DFT results

When Na2Pd(SO4)2 (P-1, #2) is calculated with HSE, the calculated energy band gap is 3.8 eV.

We ran HSE on Ca2AcRuO6 (Pc, #7) and found that its calculated energy band gap is 2.9 eV.

As measured, NaNbO3 (Pbcm) has a band gap of 3.4 eV (photoconductivity). When T2-phase NaNbO3 is calculated with HSE, the calculated energy band gap is 3.0 eV.

We ran HSE on CdZnO2 (P-4m2, #115) (on the lattice of MgZnO2) and found that its calculated energy band gap is 1.6 eV.

When Nd2Rh2In (P4/mbm, #127) is calculated with r²SCAN (remark: 4f levels left out), the calculated energy band gap is 0.0 eV.

We ran HSE on CrTi2Se4 (C2/m, #12) and found that its calculated energy band gap is 0.0 eV.

We ran DD-r2SCANH with spin-orbit coupling on Mo3Sb4AsTe2 (I4/mmm, #139) and found that its calculated energy band gap is 1.0 eV.

When a two-dimensional (2D) nanosheet of TaPt2S2Se4 (Cm, #8) (1 layer) is calculated with v2-sregTM, the calculated energy band gap is 0.0 eV.

We ran HSE12 on a (110) film of Zr3Fe2Rh (about 9 Å thick ({110} on the underlying cubic axes)) and found that its calculated energy band gap is 0.0 eV.

When unstrained CdSe (sphalerite, F-43m) is measured, the band gap is 1.7 eV (300 K, direct). When zinc-blende CdSe (F-43m) (+2.25% uniaxial strain along [111]) is calculated with HSE, the calculated energy band gap is 1.4 eV.

When Rb3WO3F3 (R3, #146) is calculated with HSE, the calculated energy band gap is 6.1 eV.

When Nb3Sb (Pm-3n) is measured, the band gap is 0 eV (A15, a metal, no gap). We ran sX-LDA on Nb3Sb (Pm-3n, #223) and found that its calculated energy band gap is 0.0 eV.

When Pb3Zn3Te5Se (Cm, #8) is calculated with vdW-DF2, the calculated energy band gap is 0.4 eV.

We ran rVV10 on Ta5VC6 (P-3m1) and found that its calculated energy band gap is 0.0 eV.

When Ca2Ru (Fm-3m) is calculated with HSE, the calculated energy band gap is 0.0 eV.

We ran LDA on FeCo2GaC (P4/mmm, #123) and found that its calculated energy band gap is 0.0 eV.